Simulation summary

At the r2SCAN+rVV10 level, recoil-free γ-ray resonance absorption by antimony-121 in Sr4SbAt5 (C2/m) shows an isomer shift against InSb (Sb) of 1.57 mm/s, a quadrupole coupling (Sb) of -0.70 mm/s, a field gradient Vzz (Sb) of 1.59 ×10²¹ V/m² and a field gradient's asymmetry (Sb) of 0.69.
According to r2SCAN, the 121Sb Mössbauer spectrum of RbTlSbF5 (Cmcm) has an isomer shift against InSb (Sb) of -4.62 mm/s, a quadrupole coupling (Sb) of 13.68 mm/s, a field gradient Vzz (Sb) of -31.2 ×10²¹ V/m² and a field gradient's asymmetry (Sb) of 0.13.
According to r2SCAN, recoil-free γ-ray resonance absorption by antimony-121 in Pd3AuSb (C2/c) has an isomer shift against InSb (Sb) of 0.47 mm/s, a quadrupole coupling (Sb) of -1.62 mm/s, a field gradient Vzz (Sb) of 3.70 ×10²¹ V/m² and a field gradient's asymmetry (Sb) of 0.68.
According to r2SCAN, the 121Sb Mössbauer spectrum of Pd5BiSb (P4/mmm) has an isomer shift against InSb (Sb) of 1.98 mm/s, a quadrupole coupling (Sb) of -0.79 mm/s, a field gradient Vzz (Sb) of 1.81 ×10²¹ V/m² and a field gradient's asymmetry (Sb) of 0.00.
According to r2SCAN+rVV10, recoil-free γ-ray resonance absorption by antimony-121 in CeSb (P4/mmm) has an isomer shift against InSb (Sb) of 0.44 mm/s, a quadrupole coupling (Sb) of -8.82 mm/s and a field gradient Vzz (Sb) of 20.1 ×10²¹ V/m².
According to r2SCAN+rVV10, recoil-free γ-ray resonance absorption by antimony-121 in SbBr11 (P-1) has an isomer shift against InSb (Sb) of 2.39 mm/s, a quadrupole coupling (Sb) of -4.79 mm/s, a field gradient Vzz (Sb) of 10.9 ×10²¹ V/m² and a field gradient's asymmetry (Sb) of 0.19.
According to r2SCAN, recoil-free γ-ray resonance absorption by antimony-121 in Ba2CuSbO6 (I4/mmm) has an isomer shift against InSb (Sb) of 7.27 mm/s, a quadrupole coupling (Sb) of 9.51 mm/s, a field gradient Vzz (Sb) of -21.7 ×10²¹ V/m² and a field gradient's asymmetry (Sb) of 0.00.
According to r2SCAN+rVV10, recoil-free γ-ray resonance absorption by antimony-121 in K2NiSb2 (Cmcm) has an isomer shift against InSb (Sb) of 0.13 mm/s, a quadrupole coupling (Sb) of -12.45 mm/s, a field gradient Vzz (Sb) of 28.4 ×10²¹ V/m² and a field gradient's asymmetry (Sb) of 0.07.